compound  symmetry  case  method  remark  result
high-temperature clinoenstatite (MgSiO3)  -  Mg vacancy, site 4e at 0 0.74 0.25  r2SCAN with HSE06 band edges  -  PL band width W(300 K) for electron capture by the -1 state 0.86 eV
Cd2 Ni1  I4/mcm, No. 140  -  PBEsol  -  bulk modulus B 70 GPa
Fe1 O15 P5  P21/m, No. 11  -  r2SCAN+U+rVV10  -  G-modulus 19.4 GPa; Young's modulus of elasticity 48.3 GPa; transverse contraction ratio 0.24; density 2.56 g/cm3; bulk modulus B 28.7 GPa; universal anisotropy index A^U 1.6
Ca1 Ga2 Ni2  I4/mmm, No. 139  -  r²SCAN  -  net magnetic moment μ 0.00 μ_B/atom
BaSrTi2O6(110) [perovskite (100)] deposited on Si(110), lattice match 3  -  -  r2SCAN+rVV10  -  interface separation energy 1.34 J/m²; shortest interatomic distance across the interface 1.65 Å; interfacial dipole shift -0.984 eV
Au2 Ca2 Sr1  Cmc21, No. 36  -  r²SCAN  -  interband ε_2 at 3 eV 2.4; interband ε_2 at 5 eV 4.1
Sc4 Se5 Y1  Immm, No. 71  -  r²SCAN  -  VLT (10 nm film) 77 %; spectral width of the indefinite-permittivity range 0.00 eV; mean ε2 over 800–2500 nm (interband only, no Drude term) 3.3
AcPtI  P-3m1  -  r2SCAN+rVV10  -  bulk modulus B 30 GPa
Co2 Ni1 Ru1 Si2  P3m1, No. 156  -  LDA  -  shear sound speed (polycrystalline) 2.645 km/s; Debye characteristic temperature from elastic data 403.6 K
Hf4Mo2Ga3C3  C2/c  -  r²SCAN  -  plasma energy 2.53 eV; square root of the mean-square Fermi velocity 3.73 ×10⁵ m/s; ρ_0λ product 30.4 ×10⁻¹⁶ Ω m²; lowest free-carrier plasma energy 1.82 eV; largest intraband plasma frequency 3.10 eV; best-axis ρλ 21.2 ×10⁻¹⁶ Ω m²
Al2 Ni1 Y6  P-62m, No. 189  -  r²SCAN  -  interband ε_2 at 0.5 eV 39; interband ε_2 at 0.75 eV 33; interband ε_2 at 1 eV 28; interband ε_2 at 1.25 eV 26; interband ε_2 at 1.5 eV 17; interband ε_2 at 2 eV 14
Fe2Ir  C2/m  -  r²SCAN  -  n(Fe 3d) per atom summed over filled states 6.6; E_F-referenced center of mass of the occupied Fe 3d partial DOS -3.03 eV; n(Ir 5d) per atom summed over filled states 8.1; E_F-referenced center of mass of the occupied Ir 5d partial DOS -3.54 eV
Cu1 Hf1 Pt2  P4/mmm, No. 123  -  r²SCAN  -  interband ε_2 at 3 eV 13; interband ε_2 at 5 eV 14
Al1 Ge1 Ni6  P4/mmm, No. 123  -  r²SCAN  -  interband ε_2 at 0.5 eV 52; interband ε_2 at 0.75 eV 45; interband ε_2 at 1 eV 46; interband ε_2 at 1.25 eV 40; interband ε_2 at 1.5 eV 30; interband ε_2 at 2 eV 18
Ir9 Sc1 Ti2  P4/mmm, No. 123  -  r²SCAN  metallic, and in good metals electrons carry most of the heat  bulk-to-shear modulus ratio 1.88; longitudinal sound velocity 5.35 km/s; transverse speed of sound 2.99 km/s; average speed of sound 3.33 km/s; Debye temperature (Θ_D) 406 K; minimum lattice contribution to the thermal conductivity 1.1 W/(m K)
BaIrGa3  Imma  -  r²SCAN  -  volume per atom 22.2 Å³ per atom